Calculated properties

r²SCAN+rVV10 gives Ca5SnTe6 (space group C2/m) a DOS-weighted average of E − E_VBM over occupied Te 5p states of -1.82 eV.
r²SCAN gives Ce₃CuSnS₇ (space group P6₃) a DOS-weighted average of E − E_VBM over occupied Sn 5s states of -9.44 eV, a per-atom electron population of the occupied Sn(5p) states of 1.9, a per-atom electron population of the occupied S(3p) states of 4.7 and a DOS-weighted average of E − E_VBM over occupied S 3p states of -3.32 eV.